Within r2SCAN+rVV10, FrNbTe3 in P63mc is found to have an energy above the ground-state hull of 0.0 meV per atom, a density of states at the Fermi energy of 0.25 per eV per atom, an unrenormalized Sommerfeld coefficient γ0 of 2.90 mJ/(mol K²), a crystal density of 6.34 g/cm^3 and a spin-orbit-corrected formation energy per atom of -0.757 eV/atom.
Within r²SCAN, LaTh5N6 in C2/m is found to have an energy above the ground-state hull of 4 meV per atom, a cohesion energy of 6.91 eV/atom, a density of states at the Fermi energy of 0.42 per eV per atom, an unrenormalized Sommerfeld coefficient γ0 of 12.0 mJ/(mol K²), a crystal density of 10.96 g/cm^3 and a spin-orbit-corrected formation energy per atom of -1.711 eV/atom.
Tm5Pt4 in Pnma, no. 62 was studied in r²SCAN (remark: 4f levels left out), where its energy above the ground-state hull equals 0.0 meV per atom, its density of states at the Fermi energy equals 0.60 per eV per atom, its unrenormalized Sommerfeld coefficient γ0 equals 12.69 mJ/(mol K²), its crystal density equals 13.76 g/cm^3 and its spin-orbit-corrected formation energy per atom equals -1.322 eV/atom.
RhGe13Si17P in P1, no. 1 was studied in r²SCAN, where its energy above the ground-state hull equals 76 meV per atom, its cohesion energy equals 4.33 eV/atom, its density of states at the Fermi energy equals 0.02 per eV per atom, its unrenormalized Sommerfeld coefficient γ0 equals 1.6 mJ/(mol K²) and its crystal density equals 3.86 g/cm^3.
Ta3W2Mo4 in P-3m1, no. 164 was studied in r²SCAN, where its energy above the ground-state hull equals 33 meV per atom, its cohesion energy equals 7.06 eV/atom, its density of states at the Fermi energy equals 0.40 per eV per atom, its unrenormalized Sommerfeld coefficient γ0 equals 8.46 mJ/(mol K²), its crystal density equals 14.63 g/cm^3 and its spin-orbit-corrected formation energy per atom equals -0.138 eV/atom.
Tc2Br8F in P-1, no. 2 was studied in r2SCAN+rVV10, where its energy above the ground-state hull equals 55 meV per atom, its cohesion energy equals 3.03 eV/atom, its density of states at the Fermi energy equals 0.44 per eV per atom, its unrenormalized Sommerfeld coefficient γ0 equals 11.3 mJ/(mol K²) and its crystal density equals 4.56 g/cm^3.
Within r²SCAN, LaYC4 in C2/m, no. 12 is found to have an energy above the ground-state hull of 38 meV per atom, a cohesion energy of 6.75 eV/atom, a density of states at the Fermi energy of 0.29 per eV per atom, an unrenormalized Sommerfeld coefficient γ0 of 4.14 mJ/(mol K²) and a crystal density of 4.94 g/cm^3.
Ba3Ga3Ge2 in Cmcm, no. 63 was studied in r²SCAN, where its energy above the ground-state hull equals 53 meV per atom, its cohesion energy equals 3.41 eV/atom, its density of states at the Fermi energy equals 0.27 per eV per atom, its unrenormalized Sommerfeld coefficient γ0 equals 5.04 mJ/(mol K²) and its crystal density equals 5.39 g/cm^3.
Within r²SCAN, LuScIn in P6_3/mmc, no. 194 is found to have an energy above the ground-state hull of 0.0 meV per atom, a cohesion energy of 4.03 eV/atom, a density of states at the Fermi energy of 0.91 per eV per atom, an unrenormalized Sommerfeld coefficient γ0 of 6.42 mJ/(mol K²) and a crystal density of 7.58 g/cm^3.
Within r²SCAN, CuMgIn4S8 in R3m, no. 160 is found to have an energy above the ground-state hull of 48 meV per atom, a cohesion energy of 3.57 eV/atom, a density of states at the Fermi energy of 0.33 per eV per atom, an unrenormalized Sommerfeld coefficient γ0 of 10.9 mJ/(mol K²) and a crystal density of 4.41 g/cm^3.
Within r²SCAN, Y6RhZn5 in Cmmm, no. 65 is found to have an energy above the ground-state hull of 0.0 meV per atom, a cohesion energy of 3.61 eV/atom, a density of states at the Fermi energy of 0.64 per eV per atom, an unrenormalized Sommerfeld coefficient γ0 of 18.0 mJ/(mol K²) and a crystal density of 6.04 g/cm^3.
Within r²SCAN, Fe6CoAl in P4/mmm, no. 123 is found to have an energy above the ground-state hull of 23 meV per atom, a cohesion energy of 4.68 eV/atom, a density of states at the Fermi energy of 0.39 per eV per atom, an unrenormalized Sommerfeld coefficient γ0 of 7.36 mJ/(mol K²) and a crystal density of 7.37 g/cm^3.
Ca3AgAu2 in P4/mmm was studied in r²SCAN, where its energy above the ground-state hull equals 35 meV per atom, its cohesion energy equals 3.30 eV/atom, its density of states at the Fermi energy equals 0.72 per eV per atom, its unrenormalized Sommerfeld coefficient γ0 equals 10.20 mJ/(mol K²), its crystal density equals 7.19 g/cm^3 and its spin-orbit-corrected formation energy per atom equals -0.646 eV/atom.
BaIrZnAl2 in P4/mmm, no. 123 was studied in r²SCAN, where its energy above the ground-state hull equals 67 meV per atom, its cohesion energy equals 4.10 eV/atom, its density of states at the Fermi energy equals 0.42 per eV per atom, its unrenormalized Sommerfeld coefficient γ0 equals 4.95 mJ/(mol K²), its crystal density equals 6.55 g/cm^3 and its spin-orbit-corrected formation energy per atom equals -0.534 eV/atom.
La8Ru2In in C2/m, no. 12 was studied in r²SCAN, where its energy above the ground-state hull equals 103 meV per atom, its cohesion energy equals 4.47 eV/atom, its density of states at the Fermi energy equals 0.97 per eV per atom, its unrenormalized Sommerfeld coefficient γ0 equals 25.2 mJ/(mol K²) and its crystal density equals 6.79 g/cm^3.
Pd2PbBi in Cm, no. 8 was studied in r²SCAN, where its energy above the ground-state hull equals 15 meV per atom, its cohesion energy equals 3.60 eV/atom, its density of states at the Fermi energy equals 0.34 per eV per atom, its unrenormalized Sommerfeld coefficient γ0 equals 3.24 mJ/(mol K²), its crystal density equals 12.34 g/cm^3 and its spin-orbit-corrected formation energy per atom equals -0.226 eV/atom.
SrMg2PtSn in I4mm, no. 107 was studied in r²SCAN, where its energy above the ground-state hull equals 106 meV per atom, its cohesion energy equals 3.49 eV/atom, its density of states at the Fermi energy equals 0.52 per eV per atom, its unrenormalized Sommerfeld coefficient γ0 equals 6.10 mJ/(mol K²), its crystal density equals 6.04 g/cm^3 and its spin-orbit-corrected formation energy per atom equals -0.647 eV/atom.
Y3Zn2Si3 in Cmcm was studied in r²SCAN, where its energy above the ground-state hull equals 88 meV per atom, its cohesion energy equals 4.35 eV/atom, its density of states at the Fermi energy equals 0.48 per eV per atom, its unrenormalized Sommerfeld coefficient γ0 equals 9.04 mJ/(mol K²) and its crystal density equals 4.94 g/cm^3.
Within r²SCAN, Ni24Ir5 in I-43m, no. 217 is found to have an energy above the ground-state hull of 77 meV per atom, a cohesion energy of 5.01 eV/atom, a density of states at the Fermi energy of 0.90 per eV per atom, an unrenormalized Sommerfeld coefficient γ0 of 61.8 mJ/(mol K²), a crystal density of 12.02 g/cm^3 and a spin-orbit-corrected formation energy per atom of 0.066 eV/atom.
Within r²SCAN, ScTi4Zn5 in P4/mmm, no. 123 is found to have an energy above the ground-state hull of 34 meV per atom, a cohesion energy of 3.27 eV/atom, a density of states at the Fermi energy of 0.36 per eV per atom, an unrenormalized Sommerfeld coefficient γ0 of 8.6 mJ/(mol K²) and a crystal density of 5.86 g/cm^3.
Within r²SCAN, Pr3Pt4 in R-3, no. 148 (remark: 4f levels left out) is found to have an energy above the ground-state hull of 17 meV per atom, a density of states at the Fermi energy of 0.44 per eV per atom, an unrenormalized Sommerfeld coefficient γ0 of 7.28 mJ/(mol K²), a crystal density of 12.51 g/cm^3 and a spin-orbit-corrected formation energy per atom of -1.125 eV/atom.
Y2RuPdAl4 in Amm2, no. 38 was studied in r²SCAN, where its energy above the ground-state hull equals 56 meV per atom, its cohesion energy equals 4.86 eV/atom, its density of states at the Fermi energy equals 0.59 per eV per atom, its unrenormalized Sommerfeld coefficient γ0 equals 11.20 mJ/(mol K²) and its crystal density equals 5.38 g/cm^3.
YAm5N6 in C2/m, no. 12 was studied in r²SCAN, where its energy above the ground-state hull equals 12 meV per atom, its cohesion energy equals 5.09 eV/atom, its density of states at the Fermi energy equals 0.82 per eV per atom, its unrenormalized Sommerfeld coefficient γ0 equals 23.3 mJ/(mol K²), its crystal density equals 12.43 g/cm^3 and its spin-orbit-corrected formation energy per atom equals -1.491 eV/atom.
PuZrAs2 in R-3m, no. 166 was studied in r²SCAN, where its energy above the ground-state hull equals 0.0 meV per atom, its cohesion energy equals 5.11 eV/atom, its density of states at the Fermi energy equals 0.18 per eV per atom, its unrenormalized Sommerfeld coefficient γ0 equals 1.68 mJ/(mol K²), its crystal density equals 8.90 g/cm^3 and its spin-orbit-corrected formation energy per atom equals -1.431 eV/atom.
HfPt6Zn5 in Cmmm, no. 65 was studied in r²SCAN, where its energy above the ground-state hull equals 7 meV per atom, its cohesion energy equals 4.73 eV/atom, its density of states at the Fermi energy equals 0.19 per eV per atom, its unrenormalized Sommerfeld coefficient γ0 equals 5.4 mJ/(mol K²), its crystal density equals 15.68 g/cm^3 and its spin-orbit-corrected formation energy per atom equals -0.717 eV/atom.
Within r²SCAN, Ti2Ni2Ga in P4_2/mnm, no. 136 is found to have an energy above the ground-state hull of 0.0 meV per atom, a cohesion energy of 4.82 eV/atom, a density of states at the Fermi energy of 0.68 per eV per atom, an unrenormalized Sommerfeld coefficient γ0 of 8.00 mJ/(mol K²) and a crystal density of 6.89 g/cm^3.
Within r²SCAN, NiRu2Pt8 in C2/m, no. 12 is found to have an energy above the ground-state hull of 30 meV per atom, a cohesion energy of 5.72 eV/atom, a density of states at the Fermi energy of 1.15 per eV per atom, an unrenormalized Sommerfeld coefficient γ0 of 29.8 mJ/(mol K²), a crystal density of 18.77 g/cm^3 and a spin-orbit-corrected formation energy per atom of -0.018 eV/atom.
Ca3Ag2Al9 in Immm, no. 71 was studied in r²SCAN, where its energy above the ground-state hull equals 22 meV per atom, its cohesion energy equals 3.44 eV/atom, its density of states at the Fermi energy equals 0.20 per eV per atom, its unrenormalized Sommerfeld coefficient γ0 equals 6.6 mJ/(mol K²) and its crystal density equals 3.43 g/cm^3.
Ta3Nb4Co6 in R-3m, no. 166 was studied in r²SCAN, where its energy above the ground-state hull equals 49 meV per atom, its cohesion energy equals 6.10 eV/atom, its density of states at the Fermi energy equals 1.00 per eV per atom, its unrenormalized Sommerfeld coefficient γ0 equals 30.7 mJ/(mol K²), its crystal density equals 11.36 g/cm^3 and its spin-orbit-corrected formation energy per atom equals -0.112 eV/atom.
Within r²SCAN, HfCoGa5 in P4/mmm, no. 123 is found to have an energy above the ground-state hull of 0.0 meV per atom, a cohesion energy of 3.96 eV/atom, a density of states at the Fermi energy of 0.32 per eV per atom, an unrenormalized Sommerfeld coefficient γ0 of 5.32 mJ/(mol K²), a crystal density of 8.88 g/cm^3 and a spin-orbit-corrected formation energy per atom of -0.344 eV/atom.
V3Co in Pm-3n, no. 223 was studied in r²SCAN, where its energy above the ground-state hull equals 0.0 meV per atom, its cohesion energy equals 4.85 eV/atom, its density of states at the Fermi energy equals 0.50 per eV per atom, its unrenormalized Sommerfeld coefficient γ0 equals 4.72 mJ/(mol K²) and its crystal density equals 7.15 g/cm^3.
Within r²SCAN, Mg17RhAl11 in Cm, no. 8 is found to have an energy above the ground-state hull of 20 meV per atom, a cohesion energy of 2.64 eV/atom, a density of states at the Fermi energy of 0.33 per eV per atom, an unrenormalized Sommerfeld coefficient γ0 of 22.3 mJ/(mol K²) and a crystal density of 2.41 g/cm^3.